{"compound": "ZnGeO₃ (zinc metagermanate)", "space_group": "Amm2", "method": "HSE06", "unit-cell parameter a [Å]": 3.008, "cell length b [Å]": 5.569, "unit cell dimension c [Å]": 8.568, "mass per unit volume [g/cm3]": 4.304, "nearest-neighbor distance averaged over all atoms [Å]": 1.796}
{"compound": "Bi₂GeO₅", "space_group": "Cmc2₁", "system": "Cl substitutional on O (Cl_O), site 8b at 0.1 0.17 0.41, in the growth that favours it most", "method": "r2SCAN with HSE06 band edges", "defect formation energy at mid-gap [eV]": 1.78}
{"compound": "Ga₄Al₂As₃Sb₃", "space_group": "P3m1", "system": "-3% biaxial strain in the (0001) plane", "method": "r2SCAN", "unit-cell parameter a [Å]": 4.058, "unit cell dimension c [Å]": 20.81, "mass per unit volume [g/cm3]": 5.162, "nearest-neighbor distance averaged over all atoms [Å]": 2.493, "distance from gallium to the closest atom in its first coordination shell [Å]": 2.442, "longest Ga bond length in the first coordination shell [Å]": 2.646}
{"compound": "Cd3Te2Se", "space_group": "Cc", "method": "r2SCAN+rVV10 and r2SCAN", "elastic stiffness C44 [GPa]": 12.0, "elastic stiffness C55 [GPa]": 11.9, "elastic stiffness C66 [GPa]": 16.1, "elastic stiffness C15 [GPa]": 5.8, "elastic stiffness C25 [GPa]": -5.7, "elastic stiffness C35 [GPa]": -0.1}
{"compound": "CdSnN2", "space_group": "Pna21", "method": "r2SCAN+rVV10", "shear modulus [GPa]": 50, "Young's modulus E [GPa]": 133}
{"compound": "Ag25Bi3O18", "space_group": "P-3", "method": "r2SCAN with spin–orbit coupling", "magnitude of the valence-band spin splitting [meV]": 0.00, "valence-band spin-splitting strength αv [eV Å]": 0.00, "conduction-band spin splitting [meV]": 0.00, "conduction-band spin-splitting constant α [eV Å]": 0.00}
{"compound": "Tm₃Au₃Sb₄", "space_group": "I4̄3d", "method": "r2SCAN shifted to the HSE06 gap", "remark": "4f levels left out", "refractive index n (λ → ∞)": 4.61, "high-frequency dielectric constant": 21.3, "real part of the complex refractive index at 589 nm": 5.38, "optical absorption edge at 1 μm⁻¹ (direct transitions only) [eV]": 1.28, "calculated absorption threshold measured from the band-gap energy [eV]": 0.31, "optical absorption edge at 10 μm⁻¹ (direct transitions only) [eV]": 1.62}
{"compound": "CrWB₈", "space_group": "Pmn2₁", "system": "at 8 GPa", "method": "r2SCAN", "calculated band gap [eV]": 0.00}